DFT results

* Mg2Ge2PAs3 (C2): HSE06 conventional cell volume (16 atoms) 382.4 Å³
* SnGeSi8 (R3m): PET-MAD-S 1.6 (machine-learned potential) conventional cell volume (hexagonal axes) 651.1 Å³, number of formula units Z 3
* MoB2 (P63/mmc): r2SCAN conventional cell volume (6 atoms) 57.12 Å³
* B1 magnesium selenide: LDA conventional cell volume 161.3 Å³, number of atoms in the cell 8, volume per atom 20.16 Å³